Computed values

## (C12H14N2)Cl2 (P-1)
r²SCAN+rVV10 results
electron effective mass m*: 2.30 m0

## BiYNa2Se4 (P2/m)
r²SCAN+SOC results
remark: doubtful
electron effective mass m*: 0.36 m0

## PbGe7SeTe7 (Cm), -3% uniaxial strain along [100]
r2SCAN meta-GGA results
remark: doubtful: the cell's symmetry or starting geometry may have kept it from a lower structure
electron effective mass m*: 0.23 m0

## C12H7Cl4NO2S (P-1)
r²SCAN+rVV10 results
electron effective mass m*: 2.50 m0

## Ba5Re3O18N (P63cm)
r2SCAN meta-GGA results
electron effective mass m*: 15.00 m0

## BiScPb2O6 (R-3), uniaxial strain ε = +0.75% along [0001]
DFT (PBEsol) results
electron effective mass m*: 0.54 m0

## SnGeSi4 (Cm)
EV93 results
electron effective mass m*: 0.28 m0

## C16H14CdN2O6 (C2/c)
r²SCAN+rVV10 results
electron effective mass m*: 8.70 m0

## C8H6N2O2S4 (P-1), external pressure of 0.5 GPa
optB86b-vdW results
electron effective mass m*: 0.97 m0

## Cr2RbCl6 (P-31m)
r²SCAN+U+rVV10 results
electron effective mass m*: 12.00 m0

## Tl2CsSeF (P21/m)
r²SCAN+rVV10 results
electron effective mass m*: 0.30 m0

## Cd2CP2O6Cl2·5H2O (P-1)
r²SCAN+rVV10 results
electron effective mass m*: 0.97 m0